Computed values

Compound & Symmetry & Theory & Electronic specific heat coefficient C$_{el}$/T [mJ/(mol K²)] \\
\hline
HfScNi$_2$Al$_{10}$ & No. 139 & PBEsol+DMFT & 12.85 \\
Fe$_4$HfSi$_3$ & No. 123 & PBEsol+DMFT & 7.600 \\
W5MoN6 & P-6m2 & PBEsol+DMFT & 15.58 \\
Sc$_3$ZrNi$_2$ & No. 123 & PBEsol+DMFT & 17.178 \\